[PET-OMat-S (machine-learned potential)] orthorhombic Ca2Pt2Ga (No. 71): cell volume V (Z = 2) = 216.6 Å³
[r²SCAN] K2ClBr (R-3m): unit-cell volume (hexagonal axes) = 402.2 Å³, number of formula units Z = 3
[MACE-MPA-0 (machine-learned potential)] orthorhombic Sr2IrPtCN (No. 22): volume of the unit cell (48 atoms) = 949.6 Å³
[PBE] rhombohedral CoSnO3 (No. 148): volume of the unit cell (hexagonal axes) = 351.4 Å³, number of formula units Z = 6
[r²SCAN] HfCrSn2 (I4/mmm): unit cell volume (Z = 4) = 334.9 Å³
[r²SCAN] hexagonal MnFeAs (No. 189): unit cell volume (Z = 3) = 127.4 Å³
[HSE06] triclinic Ir2Rh3Ni2 (No. 2): cell volume V (Z = 1) = 89.94 Å³, volume per atom = 12.85 Å³
[r²SCAN] γ′-Fe4N: volume of the conventional unit cell (5 atoms) = 54.50 Å³, volume per atom = 10.90 Å³
[r2SCAN+rVV10] tetragonal KBaAs (No. 129): unit cell volume (Z = 2) = 206.8 Å³, volume per atom = 34.47 Å³
[r2SCAN+rVV10] Be3P2 (P-4m2): cell volume (Z = 1) = 65.10 Å³, volume per atom = 13.02 Å³
[r2SCAN+rVV10] tetragonal CrZrO5 (No. 85): volume of the conventional unit cell (14 atoms) = 187.6 Å³, volume per atom = 13.40 Å³
[PET-OMAD-S (machine-learned potential)] tetragonal MgAu2SiSe4 (No. 121): unit cell volume = 388.8 Å³, number of formula units Z = 2, volume per atom = 24.30 Å³
[r²SCAN] cubic MgSiF6 (No. 225): unit-cell volume (Z = 4) = 391.4 Å³, volume per atom = 12.23 Å³
[r2SCAN+rVV10] tetragonal Ga2TeS2 (No. 109): conventional cell volume (Z = 4) = 507.0 Å³
[PBEsol] La2AsTe (P4/mmm): volume of the unit cell (4 atoms) = 122.3 Å³, volume per atom = 30.57 Å³
[r2SCAN+U] CdVO3 (Pnma): conventional cell volume (20 atoms) = 268.6 Å³
[r²SCAN] triclinic Sc3O5 (No. 2): cell volume (48 atoms) = 551.0 Å³
[r²SCAN] hexagonal ThAg2 (No. 191): volume of the unit cell = 68.62 Å³, number of formula units Z = 1
[r²SCAN] hexagonal NbP2 (No. 191): unit cell volume = 44.32 Å³, number of atoms in the cell = 3
[PBEsol] tetragonal Ni6AlTe2 (No. 107): volume of the conventional unit cell = 252.8 Å³, number of atoms in the cell = 18, volume per atom = 14.04 Å³
[PBEsol] tetragonal V4PdZn (No. 123): cell volume V = 80.20 Å³, number of atoms in the cell = 6, volume per atom = 13.37 Å³
[r2SCAN+rVV10] defect chalcopyrite CdGa2Se4 (I-4): cell volume V (14 atoms) = 357.1 Å³
[r2SCAN+D4] rhombohedral InS (No. 160): conventional cell volume (hexagonal axes) = 319.4 Å³, number of formula units Z = 6, volume per atom = 26.62 Å³
[r2SCAN+U] monoclinic Cs2PuI4Br2 (No. 12): unit cell volume (18 atoms) = 807.8 Å³, volume per atom = 44.88 Å³
[SevenNet-0 (machine-learned potential)] orthorhombic TiVO4 (No. 19): unit cell volume (24 atoms) = 263.4 Å³, volume per atom = 10.97 Å³
[SevenNet-0 (machine-learned potential)] monoclinic Sn2Si3Ge3 (No. 6): unit cell volume = 199.9 Å³, number of atoms in the cell = 8, volume per atom = 24.99 Å³
[HSE06+D3] AlAsSiS (P3m1): unit cell volume = 91.52 Å³, number of atoms in the cell = 4
[PBEsol] tetragonal Li3PSe4 (No. 121): unit cell volume (Z = 2) = 363.5 Å³, volume per atom = 22.72 Å³
[PBEsol] hexagonal Hf4InSnN2 (No. 187): cell volume = 130.8 Å³, number of formula units Z = 1, volume per atom = 16.35 Å³
[rev-vdW-DF2] orthorhombic TiWCoPt (No. 47): volume of the conventional unit cell (4 atoms) = 55.99 Å³
[rVV10] ZrSnTe4 (C2/m): volume of the unit cell (12 atoms) = 392.3 Å³
[PBE] BaGaSiH (P3m1): cell volume (Z = 1) = 83.84 Å³